Simulation summary

Calculations on CsVF5 (#62) with r²SCAN+U yield a mass density of 3.80 g/cm³ and a signed distance to the hull of all other phases (positive above) of -39 meV per atom. Calculations on GdCrI6 (#5) with DFT-HSE06 yield a computed smallest valence-to-conduction band separation at the same k-point of 2.05 eV and a computed band gap including spin-orbit coupling of 1.61 eV. With r²SCAN+rVV10, we obtain for RbNaAuAs (P21/m) an electron DOS mass m_de of 0.33 m0, an effective density of states in the conduction band at room temperature of 4.7e+18 per cm³, an energy offset of the second conduction band from the first of 0.89 eV, a m_h* of 1.1 m0, a density-of-states mass m_d* for holes of 1.4 m0 and a hole effective density of states (Nv) at room temperature of 4.2e+19 per cm³. Calculations on EuMgCdTl (#216) with DFT-r2SCAN yield a shortest Eu–Cd bond length of 3.22 Å, a shortest Eu–Tl bond length of 3.22 Å and a shortest Mg–Cd bond length of 3.22 Å. With DFT-HSE06, we obtain for GaNbO4 (#12) a heat of formation of -2.49 eV per atom. Calculations on hafnium replacing yttrium (Hf(Y)) in YWO4 (#15) (1/4 substitution) with DFT-HSE06 yield a density of electronic states g(E) within roughly 0.4 eV on either side of the Fermi level of 0.227 states/eV per atom. Calculations on BaVO3 (#8) with r²SCAN+U yield a mean atomic volume of 13.3 Å³/atom. With r²SCAN+rVV10, we obtain for a neutral Ni-on-Pt antisite (next to 6 Ni and 6 Pt) in CoPt4Ni3 (C2/m) (24-atom cell, from the pure elements) (remark: doubtful: it includes the strain energy of another functional's geometry) a formation energy E_f of 0.37 eV. With DFT-r2SCAN, we obtain for Ag4Cl2F3 (#15) a heat of formation of -0.94 eV per atom. With DFT-r2SCAN, we obtain for β-Ga2O3(001) with a NbPd3 overlayer an interfacial energy of 1.61 J/m². With r²SCAN with HSE06 band edges, we obtain for N on O's site in tetragonal BaO2 (I4/mmm) an E(+/0) - E_VBM of 1.30 eV, a donor ionization energy (+/0) of 2.51 eV, an acceptor ionization energy (0/-) of 2.68 eV and an E_CBM - E(0/-) of 1.14 eV. With DFT-r2SCAN, we obtain for the 189Os Mössbauer spectrum of MgOs2O6 (P42/mnm) an Os Mössbauer isomer shift with respect to the ¹⁸⁹Ir source of -0.05 mm/s. Calculations on SrAcAsSe (#160) with r²SCAN+rVV10 yield an energy above the convex hull of 58 meV per atom, an atomization energy per atom of 4.91 eV per atom, a mass density of 6.06 g/cm³ and an E_form (SOC) of -2.023 eV per atom. With DFT-r2SCAN, we obtain for MgInGaO4 (#74) an absolute value of the nuclear quadrupole coupling constant of indium of 53.0 MHz, an In NQR frequency ν_NQR (highest line) of 8.11 MHz, a Ga-site V_zz of -1.74 ×10²¹ V/m², a η_Q(Ga) of 0.86, an absolute value of the nuclear quadrupole coupling constant of gallium of 7.18 MHz and a Ga NQR frequency ν_NQR (highest line) of 4.00 MHz. With ensemble Monte Carlo (on r²SCAN's valleys corrected by HSE06, with an input set by hand), we obtain for iridarsenite (IrAs2) (bands: hse06, direction: fastest, kelvin: 300, field: 100, length: 50, height: 0.01) (remark: with an input chosen by hand) an electron drift velocity under an applied field of 100 kV/cm of 0.28 10⁷ cm/s, an average carrier energy for electrons under a 100 kV/cm applied field of 0.061 eV, a mean electron velocity over the first 50 nm of travel (E = 100 kV/cm) of 0.28 10⁷ cm/s and a longitudinal electron mobility (∥ E, Monte Carlo) of 40 cm2/V·s. With DFT-r2SCAN, we obtain for Ti3NiRh2GaAl2 (Amm2) a Ti 3d PDOS at E_F (states/eV/Ti atom) of 0.32, a Ni 3d PDOS at E_F (states/eV/Ni atom) of 0.24, a Rh 4d PDOS at E_F (states/eV/Rh atom) of 0.085, a Ga 4s PDOS at E_F (states/eV/Ga atom) of 0.007, a Ga 4p PDOS at E_F (states/eV/Ga atom) of 0.13 and an Al 3p PDOS at E_F (states/eV/Al atom) of 0.13. With r²SCAN+rVV10, we obtain for the NbPd3(112) (I4/mmm)/ScAlN2(010) (Pmc21) [wurtzite (10-10)] interface (remark: this method failed a lab check: work of separation) an ideal work of separation of 2.89 J/m². Calculations on LiBeBO3 (P-1) with PBE0 yield a magnetic moment of 0.00 μ_B/atom. With DFT-HSE06, we obtain for Y2Ge2O7 (#12) ((001) in-plane biaxial strain of +2%, no out-of-plane cell relaxation) (remark: doubtful: two programs disagree under PBEsol) a lowest zone-center optical phonon frequency (negative if imaginary) of 71.68 1/cm. With r²SCAN+U, we obtain for CaCuRhO4 (C2/c) a heat of formation of -1.60 eV per atom. Calculations on ScPt2Ga (#63) with DFT-r2SCAN yield a n(Ga 4p) per atom summed over filled states of 2.3 and a Ga 4p-band center vs. E_F (occupied states) of -3.84 eV. Calculations on Cs2BO2(OH) (#62) with DFT-r2SCAN yield a n(Cs 5p) per atom summed over filled states of 5.9, a cesium 5p band centre (filled states only, valence band top at zero) of -7.61 eV, a n(H 1s) per atom summed over filled states of 0.4, a hydrogen 1s band centre (filled states only, valence band top at zero) of -7.08 eV, a n(B 2p) per atom summed over filled states of 1.1 and a boron 2p band centre (filled states only, valence band top at zero) of -4.02 eV. Calculations on FeRh4ZnSn2 (#123) with MACE-MPA-0 (machine-learned potential) (remark: not the ground state) yield a lowest zone-center optical phonon frequency (negative if imaginary) of 99.70 1/cm. With DFT-HSE06, we obtain for Na3Ac2PuSe6 (C2/m) a computed E_g of 2.56 eV.